Calculated properties

When Ru on Ge's site in amorphous GeO2 is calculated with HSE06 (remark: this method missed its lab check; a learned potential made the glass), the standard deviation over sites of the vertical charge transition level above the VBM, charge +2 to +1 is 0.28 eV, the standard deviation over sites of the vertical charge transition level above the VBM, charge +1 to 0 is 0.19 eV, the standard deviation over sites of the vertical charge transition level above the VBM, charge 0 to +1 is 0.58 eV, the standard deviation over sites of the vertical charge transition level above the VBM, charge -1 to 0 is 0.52 eV and the standard deviation over sites of the vertical charge transition level above the VBM, charge -2 to -1 is 0.77 eV.
When C incorporated on the O site in amorphous Sc2O3 is calculated with HSE06 (remark: this method missed its lab check; a learned potential made the glass; only 3 of 6 sites gave a value), the standard deviation over sites of the vertical charge transition level above the VBM, charge +2 to +1 is 0.25 eV.
When interstitial F in amorphous SiO2 is calculated with HSE06 (remark: this method missed its lab check; a learned potential made the glass; HSE06 spreads holes too much in silica), the standard deviation over sites of the vertical charge transition level above the VBM, charge -1 to 0 is 0.05 eV.
When the Ag interstitial in amorphous La2Hf2O7 is calculated with HSE06 (remark: this method missed its lab check; a learned potential made the glass), the standard deviation over sites of the vertical charge transition level above the VBM, charge +2 to +1 is 0.21 eV, the standard deviation over sites of the vertical charge transition level above the VBM, charge 0 to +1 is 0.50 eV, the standard deviation over sites of the vertical charge transition level above the VBM, charge 0 to -1 is 0.37 eV and the standard deviation over sites of the vertical charge transition level above the VBM, charge -1 to 0 is 0.35 eV.
We ran HSE06 on the Pt interstitial in amorphous La2O3 (remark: this method missed its lab check; a learned potential made the glass; often inside a band) and found that its standard deviation over sites of the vertical charge transition level above the VBM, charge +3 to +4 is 0.17 eV and its standard deviation over sites of the vertical charge transition level above the VBM, charge +2 to +3 is 0.22 eV.
When Y incorporated on the Zr site in amorphous Zr2Al2O7 is calculated with HSE06 (remark: this method missed its lab check; a learned potential made the glass; only 3 of 6 sites gave a value), the standard deviation over sites of the vertical charge transition level above the VBM, charge 0 to -1 is 0.25 eV.
We ran HSE06 on Bi incorporated on the Si site in amorphous Si3N4 (remark: this method missed its lab check in oxides; a learned potential made the glass; only 3 of 6 sites gave a value) and found that its standard deviation over sites of the vertical charge transition level above the VBM, charge 0 to +1 is 0.38 eV.